- anti-Ruddlesden-Popper Sr4Sb2O [I4/mmm]: HSE06 computed smallest direct gap 1.704 eV, hole mass (harmonic mean over directions) 0.296 m_e
- Ti2SnSSe5 [P3m1]: r²SCAN+D3(BJ) (remark: doubtful: the gap is so narrow that the bands may be crossed or inverted) computed smallest direct gap 0.205 eV
- CdZn4Te5 [P3m1], +2% biaxial strain in the (0001) plane, other dimensions held: HSE06 computed smallest direct gap 1.768 eV
- trigonal Ga<sub>2</sub>SiGeO<sub>6</sub> [P31m], under 12 GPa pressure: DSH computed smallest direct gap 6.966 eV
- monoclinic Sr<sub>4</sub>GeSeI<sub>2</sub> [P2/m], with the lattice vectors of Sr<sub>4</sub>GeTeI<sub>2</sub>: optB88-vdW (remark: doubtful: the gap is so narrow that the bands may be crossed or inverted) computed smallest direct gap 0.120 eV
- orthorhombic Na<sub>2</sub>ZnO<sub>2</sub> [Ibam]: GW (G0W0 from r²SCAN) computed smallest direct gap 3.478 eV
- tetragonal Zn<sub>2</sub>SnSiN<sub>4</sub> [I-4], -1% (001) biaxial strain: HSE06 computed smallest direct gap 2.885 eV
- triclinic C<sub>14</sub>H<sub>12</sub>N<sub>2</sub>O<sub>4</sub> [P-1]: HSE06+D3(BJ) computed smallest direct gap 4.045 eV
- orthorhombic SiSeS [Pbcm], Pbcm-type order, 33% pairs of dissimilar atoms: rev-vdW-DF2 (remark: doubtful: it relaxed to a cell whose proportions differ from the given one's by over 8%) computed smallest direct gap 2.097 eV
- tetragonal aluminium monoxycarbide [P-4m2]: HSE06 computed smallest direct gap 2.337 eV
- Mg2CaI6 [C2/m]: DSH computed smallest direct gap 5.462 eV
- hexagonal CaSiTeO<sub>6</sub> [P-6c2], [0001] axis strained uniaxially by +1.5%: r²SCAN computed smallest direct gap 4.474 eV